When the (Zn(Si)–O(i)) defect complex in silicon is calculated with DFT-HSE06, the net spin moment (charge 0) is 0 μB, the net spin moment (charge -1) is 1 μB and the net spin moment (charge -2) is 0 μB.